Crystal, Space group, System, Functional, Result
C54 titanium disilicide, "Fddd, orthorhombic", +1% biaxial strain in the (001) plane, BLYP, "density of states within about 0.2 eV of the Fermi level 0.387 states/eV per atom; energy relative to the unstrained cell 2.149 meV/atom; mean in-plane stress, positive in tension 2.288 GPa"
hexagonal YGa2 intermetallic, "P6/mmm, hexagonal", -, DFT-r2SCAN, "density of states within about 0.2 eV of the Fermi level 0.354 states/eV per atom; mean Fermi velocity 6.856 10⁵ m/s; Drude plasma energy (mean over directions) 4.782 eV; Drude plasma energy (in the basal plane) 5.043 eV; Drude plasma energy (along c) 4.211 eV; resistivity times mean free path, ρλ (mean over directions) 15.55 10⁻¹⁶ Ω m²"
monoclinic Mo7Ag intermetallic, "C2/m, monoclinic", +2% biaxial strain in the (001) plane, DFT-PBE, density of states within about 0.2 eV of the Fermi level 0.694 states/eV per atom
MoWC2, P-3m1, -, DFT-PBEsol, density of states within about 0.2 eV of the Fermi level 0.330 states/eV per atom; shear modulus (Hill average) 242.8 GPa; Young's modulus (Hill average) 601.1 GPa; elastic constant C11 595.5 GPa; elastic constant C12 260.1 GPa; elastic constant C13 224.7 GPa
WHfN2, P-6m2, -, RPBE, density of states within about 0.2 eV of the Fermi level 0.144 states/eV per atom
InBNAs, R3m, -, DFT (LDA), density of states within about 0.2 eV of the Fermi level 0.037 states/eV per atom
tetragonal ScAg2 intermetallic, "I4/mmm, tetragonal", -, DFT-PBE, density of states within about 0.2 eV of the Fermi level 0.413 states/eV per atom; mean Fermi velocity 5.100 10⁵ m/s
9R Li, R-3m, +3.38% shear strain between [11-20] and [0001], revPBE, density of states within about 0.2 eV of the Fermi level 0.498 states/eV per atom; mean Fermi velocity 7.801 10⁵ m/s
rhombohedral tin silicide SnSi7, "R3m, rhombohedral", on the lattice of GeSi7, DFT-PBEsol, density of states within about 0.2 eV of the Fermi level 0.106 states/eV per atom
orthorhombic W2Si3Ge, "Amm2, orthorhombic", -, r2SCAN+rVV10, density of states within about 0.2 eV of the Fermi level 0.080 states/eV per atom
rock-salt lutetium monosulfide, "Fm-3m, cubic", "(110) face, 9.4 Å film", WC, density of states within about 0.2 eV of the Fermi level 0.665 states/eV per atom
OsO2, P42/mnm, -, DFT-r2SCAN, "density of states within about 0.2 eV of the Fermi level 0.367 states/eV per atom; Drude plasma energy (mean over directions) 3.421 eV; Drude plasma energy (in the basal plane) 3.539 eV; Drude plasma energy (along c) 3.171 eV; resistivity times mean free path, ρλ (mean over directions) 16.83 10⁻¹⁶ Ω m²; resistivity times mean free path, ρλ (in the basal plane) 15.68 10⁻¹⁶ Ω m²"
LaPt2B2C, I4/mmm, -, DFT-PBE, density of states within about 0.2 eV of the Fermi level 0.361 states/eV per atom
Li2VSe2, P-4m2, +6.75% shear strain between [001] and [100], DFT (LDA), density of states within about 0.2 eV of the Fermi level 0.521 states/eV per atom; spin polarisation near the Fermi level 83.03 %; largest spin moment on one atom 2.257 μB
hexagonal ReZrS2Te2, "P-6m2, hexagonal", -, rSCAN, density of states within about 0.2 eV of the Fermi level 0.920 states/eV per atom
MgCuPCl, I-4m2, -, r2SCAN+rVV10, density of states within about 0.2 eV of the Fermi level 0.407 states/eV per atom